DFT results

When CsAgTe [P63/mmc] is calculated with r2SCAN, the cell volume is 227.0 Å³ and the number of atoms in the cell is 6.